{"compound": "V4WRu", "space_group": "#123", "method": "MACE-MPA-0 (machine-learned potential)", "stiffness matrix element C44 [GPa]": 87.69, "VRH Poisson's ratio": 0.337, "longitudinal wave velocity of the polycrystalline aggregate [km s⁻¹]": 6.401, "shear sound speed (polycrystalline) [km s⁻¹]": 3.174, "θD from the mean sound velocity [K]": 440.2}
{"compound": "TaNb2Al", "space_group": "#123", "method": "PET-OMAD-S (machine-learned potential)", "stiffness matrix element C44 [GPa]": 64.16, "VRH Poisson's ratio": 0.344, "longitudinal wave velocity of the polycrystalline aggregate [km s⁻¹]": 4.780, "shear sound speed (polycrystalline) [km s⁻¹]": 2.330, "θD from the mean sound velocity [K]": 302.1}
{"compound": "V2FeGaN", "space_group": "#123", "method": "PBEsol", "remark": "doubtful: the cell is unstable against strain in DFT", "stiffness matrix element C44 [GPa]": 103.7, "VRH Poisson's ratio": 0.308, "longitudinal wave velocity of the polycrystalline aggregate [km s⁻¹]": 7.058, "shear sound speed (polycrystalline) [km s⁻¹]": 3.718, "θD from the mean sound velocity [K]": 552.1}
{"compound": "MgCdPb2Sb4", "space_group": "#82", "method": "SevenNet-l3i5 (machine-learned potential)", "stiffness matrix element C44 [GPa]": 9.61, "VRH Poisson's ratio": 0.395, "longitudinal wave velocity of the polycrystalline aggregate [km s⁻¹]": 2.630, "shear sound speed (polycrystalline) [km s⁻¹]": 1.094, "θD from the mean sound velocity [K]": 109.1}
{"compound": "TaRh5", "space_group": "P-62m", "method": "PET-MAD-S 1.6 (machine-learned potential)", "stiffness matrix element C44 [GPa]": 100.2, "VRH Poisson's ratio": 0.303, "longitudinal wave velocity of the polycrystalline aggregate [km s⁻¹]": 5.441, "shear sound speed (polycrystalline) [km s⁻¹]": 2.894, "θD from the mean sound velocity [K]": 397.1}
{"compound": "Rb2K2MgP2", "space_group": "#166", "system": "on the lattice of Rb2K2CdP2", "method": "PET-OMat-S (machine-learned potential)", "stiffness matrix element C44 [GPa]": 7.19, "VRH Poisson's ratio": 0.266, "longitudinal wave velocity of the polycrystalline aggregate [km s⁻¹]": 3.515, "shear sound speed (polycrystalline) [km s⁻¹]": 1.986, "θD from the mean sound velocity [K]": 193.6}
{"compound": "FrPbCO3F", "space_group": "#187", "method": "PBEsol", "stiffness matrix element C44 [GPa]": 12.74}
{"compound": "InGaMgO4", "space_group": "#160", "method": "SevenNet-l3i5 (machine-learned potential)", "stiffness matrix element C44 [GPa]": 61.65, "VRH Poisson's ratio": 0.327, "longitudinal wave velocity of the polycrystalline aggregate [km s⁻¹]": 6.371, "shear sound speed (polycrystalline) [km s⁻¹]": 3.228, "θD from the mean sound velocity [K]": 469.6}
{"compound": "CoCuAs", "space_group": "F-43m", "method": "r²SCAN", "stiffness matrix element C44 [GPa]": 45.47, "VRH Poisson's ratio": 0.402, "longitudinal wave velocity of the polycrystalline aggregate [km s⁻¹]": 4.930, "shear sound speed (polycrystalline) [km s⁻¹]": 1.999, "θD from the mean sound velocity [K]": 281.2}
{"compound": "ZrSnC2", "space_group": "P3m1", "method": "PET-OMAD-S (machine-learned potential)", "stiffness matrix element C44 [GPa]": 40.40, "VRH Poisson's ratio": 0.337, "longitudinal wave velocity of the polycrystalline aggregate [km s⁻¹]": 5.812, "shear sound speed (polycrystalline) [km s⁻¹]": 2.884, "θD from the mean sound velocity [K]": 382.0}
{"compound": "Ce2MoO6", "space_group": "#121", "method": "PET-OMat-S (machine-learned potential)", "stiffness matrix element C44 [GPa]": 6.02, "VRH Poisson's ratio": 0.409}
{"compound": "RuRh3Co2", "space_group": "#156", "method": "MACE-MPA-0 (machine-learned potential)", "stiffness matrix element C44 [GPa]": 93.67, "VRH Poisson's ratio": 0.293, "longitudinal wave velocity of the polycrystalline aggregate [km s⁻¹]": 6.123, "shear sound speed (polycrystalline) [km s⁻¹]": 3.316, "θD from the mean sound velocity [K]": 466.0}
{"compound": "LaPtP", "space_group": "#187", "method": "PET-OMAD-S (machine-learned potential)", "stiffness matrix element C44 [GPa]": 52.10, "VRH Poisson's ratio": 0.309, "longitudinal wave velocity of the polycrystalline aggregate [km s⁻¹]": 4.480, "shear sound speed (polycrystalline) [km s⁻¹]": 2.354, "θD from the mean sound velocity [K]": 286.1}
{"compound": "BaSrF4", "space_group": "#123", "method": "SevenNet-l3i5 (machine-learned potential)", "stiffness matrix element C44 [GPa]": 27.23, "VRH Poisson's ratio": 0.301, "longitudinal wave velocity of the polycrystalline aggregate [km s⁻¹]": 4.761, "shear sound speed (polycrystalline) [km s⁻¹]": 2.539, "θD from the mean sound velocity [K]": 318.5}
{"compound": "Mg7Se2Te5", "space_group": "#160", "method": "PET-MAD-S 1.6 (machine-learned potential)", "stiffness matrix element C44 [GPa]": 11.64, "VRH Poisson's ratio": 0.338, "longitudinal wave velocity of the polycrystalline aggregate [km s⁻¹]": 3.939, "shear sound speed (polycrystalline) [km s⁻¹]": 1.947, "θD from the mean sound velocity [K]": 206.1}
{"compound": "MgYPt2", "space_group": "#225", "method": "r²SCAN", "stiffness matrix element C44 [GPa]": 27.41, "VRH Poisson's ratio": 0.414, "longitudinal wave velocity of the polycrystalline aggregate [km s⁻¹]": 3.639, "shear sound speed (polycrystalline) [km s⁻¹]": 1.396, "θD from the mean sound velocity [K]": 177.6}